First-principles data

Task: estimate the DFT (r2SCAN) result for IrPd2Ag (R-3m).
Answer: magnetic moment per formula unit 0.00 μB

Q: What does DFT (r2SCAN) give for ZnTiN2 (Pmc21)?
A: The magnetic moment per formula unit is 0.00 μB.

Q: What does optB86b-vdW give for K3BrCl2 (Immm)?
A: The magnetic moment per formula unit is 0.00 μB.

Q: What does HSEsol give for Mg4CdTe5 (I-4)?
A: The magnetic moment per formula unit is 0.00 μB.

Task: estimate the DFT (r2SCAN) result for Ca3GaAs3 (Pnma).
Answer: magnetic moment per formula unit 0.00 μB

Task: estimate the hybrid DFT (HSE06) result for Ba2PtHfO6 (Fm-3m).
Answer: magnetic moment per formula unit 0.00 μB

Task: estimate the MS-PBEl result for Mo2PdTe3Se3 (R3).
Answer: magnetic moment per formula unit 0.00 μB

Task: estimate the r2SCAN+U result for MgFe3O2(PO4)2 (P21/m).
Answer: magnetic moment per formula unit 0.00 μB

Q: What does DFT (r2SCAN) give for K3SbO4 (P2/c)?
A: The magnetic moment per formula unit is 0.00 μB.

Q: What does DFT (r2SCAN) give for CuFe2O4 (Cm)?
A: The magnetic moment per formula unit is 2.92 μB.

Q: What does revPBE+D3 give for Sr3Cr2O8 (R-3m)?
A: The magnetic moment per formula unit is 2.00 μB.

Q: What does DFT (PBE) give for NbTc (Pm-3m)?
A: The magnetic moment per formula unit is 0.00 μB.

Task: estimate the r2SCAN+rVV10 result for KAgZnTe2 (Cmme).
Answer: magnetic moment per formula unit 0.00 μB

Task: estimate the r2SCAN+U result for Sr7Cu16MgO24 (P1).
Answer: magnetic moment per formula unit 0.00 μB

Q: What does DFT (r2SCAN) give for Sr2CdO3 (C2/c)?
A: The magnetic moment per formula unit is 0.00 μB.

Task: estimate the GAM result for FeCuGe (Cmcm).
Answer: magnetic moment per formula unit 0.00 μB